Computed values

Q: What does r²SCAN+U+rVV10 give for triclinic C4H8CoO7 (space group P-1, triclinic)?
A: The Weiss temperature θW is 2.0 K.

Task: estimate the r²SCAN result for tetragonal Y2RuPd3Si4 (space group P-4m2, tetragonal).
Answer: NN Si–Si separation 2.37 angstrom, first-neighbor distance r(Pd–Si) 2.42 angstrom, first-neighbor distance r(Ru–Si) 2.42 angstrom and first-neighbor distance r(Y–Si) 3.12 angstrom

Q: What does r²SCAN give for monoclinic strontium germanate (space group C2/c, monoclinic)?
A: The Vzz(Ge) is -13.2 ×10²¹ V/m², the EFG asymmetry parameter η at the Ge site is 0.56, the absolute value of the nuclear quadrupole coupling constant of germanium is 62.7 MHz and the highest Ge NQR frequency is 10.2 MHz.

Task: estimate the r²SCAN result for cubic Sc6Ru7Al16 (space group Fm-3m, cubic).
Answer: single-axis rms displacement u_rms (Sc, 0 K) 0.048 angstrom, single-axis rms displacement u_rms (Ru, 0 K) 0.035 angstrom and single-axis rms displacement u_rms (Al, 0 K) 0.050 angstrom

Q: What does r²SCAN give for the (100) surface of In2Mo3O12 (space group Pbcn) (ending in O over O and MoO)?
A: The outward displacement of the outermost O atoms relative to the slab centre is -0.11 angstrom.

Task: estimate the r²SCAN with HSE06 band edges result for the nitrogen self-interstitial (N_i) in orthorhombic Mg2GaPN4 (space group Pmn21, orthorhombic).
Answer: number of unpaired electrons in the +1 charge state 0.00, number of unpaired electrons in the 0 charge state 1 and number of unpaired electrons in the -1 charge state 0.00

Task: estimate the r²SCAN result for orthorhombic copper dialuminide (space group Pnma, orthorhombic).
Answer: maximum ρλ over the transport axes 16.3 ×10⁻¹⁶ Ω m²

Q: What does HSE give for a cobalt-for-silicon substitution (Co_Si) in O0.4545Si0.3636N0.1818 glass (mean value for the sites sampled) (remark: this method missed its lab check in oxides; a learned potential made the glass; HSE06 spreads holes too much in silica; only 2 of 6 sites gave a value)?
A: The vertical level position in the gap measured from EV, charge change +1 to 0 is 1.35 eV and the E_CBM − ε_vert(+1→0) is 4.30 eV.

Q: What does r²SCAN + spin-orbit coupling give for hexagonal BaVSe3 (space group P63/mmc)?
A: The magnetocrystalline anisotropy energy per unit volume is -0.66 MJ/m³, the magnetocrystalline anisotropy energy is -0.53 meV per magnetic atom and the spin magnetization μ₀M is 0.09 T.

Q: What does r²SCAN+rVV10 give for triclinic C25H20N2O8 (space group P1, triclinic)?
A: The cell volume per atom is 9.5 A^3/atom.

Task: estimate the r²SCAN+D4 result for GeTe (space group Pnma).
Answer: ΔHf -0.02 eV atom⁻¹
Experimentally, GeTe (R3m) has a formation enthalpy of -33.4 kJ/mol, or -0.173 eV/atom (298 K).

Task: estimate the r²SCAN result for tetragonal CrPt6Sn (space group P4/mmm, tetragonal).
Answer: Fermi-level density of states g(EF) in the presence of SOC 0.98 per eV per atom

Q: What does r²SCAN+rVV10 give for tetragonal BaIn6Bi2 (space group P4/mmm, tetragonal)?
A: The ωp is 4.81 eV, the rms band velocity at the Fermi level is 7.70 ×10⁵ m/s, the ρλ is 18.2 ×10⁻¹⁶ Ω m², the smallest principal plasma frequency is 4.80 eV, the plasma frequency along the direction where it is highest is 4.83 eV and the ρλ product along the best axis is 17.4 ×10⁻¹⁶ Ω m².

Task: estimate the r²SCAN result for orthorhombic Sc3Hf2Sb3 (space group Cmcm, orthorhombic).
Answer: net magnetization 0.00 Bohr magnetons per atom

Q: What does HSE give for monoclinic Ba2BiPuO6 (space group C2/m, monoclinic)?
A: The calculated band-gap energy is 2.38 eV.

Task: estimate the HSE result for the (11-20) surface of Ni2CuAl5 (space group R3m) (6.9 Å film).
Answer: electronic density of states near the Fermi level (within about 0.2 eV) 0.376 states/eV per atom

Q: What does r²SCAN give for the (001) surface of Ba4Ir3O10 (space group Cmce) (ending in half a plane of O over O)?
A: The tensile surface stress τ averaged over in-plane directions is 0.8 N/m.

Task: estimate the r²SCAN+rVV10 result for fcc gold(111)/rhombohedral lithium niobate (11-20).
Answer: d_min (film–substrate) 2.40 angstrom and interfacial dipole shift -0.0837 eV

Task: estimate the r²SCAN+D3(BJ) result for the (100) surface of Sc5S2 (space group C2/c) (14.5 Å film).
Answer: WF 3.47 eV

Task: estimate the HSE result for monoclinic calcium selenate (space group P21/c, monoclinic).
Answer: calculated smallest direct band-gap energy Eg,dir 6.16 eV and calculated fundamental gap including spin–orbit effects 6.02 eV

Q: What does r²SCAN give for tetragonal NiSn2Te2F2 (space group P-4m2, tetragonal)?
A: The spectral reflectance R(λ) at 450 nm is 41 %, the spectral reflectance R(λ) at 550 nm is 38 %, the spectral reflectance R(λ) at 633 nm is 38 % and the spectral reflectance R(λ) at 650 nm is 37 %.

Task: estimate the r²SCAN+rVV10 result for Lu6IrBr10 (space group P-1).
Answer: ΔHf -1.74 eV atom⁻¹

Task: estimate the r²SCAN with HSE06 band edges result for a carbon-for-germanium substitution (C_Ge) in half-Heusler TiPtGe (remark: further charges may be stable).
Answer: trap level Et − Ev (0/4-) 1.23 eV and trap depth Ec − Et (0/4-) 0.40 eV

Task: estimate the r²SCAN+rVV10 result for rhombohedral RbBiCu2Cl6 (space group R-3, rhombohedral).
Answer: effective mass of holes in the a–b plane 14 m0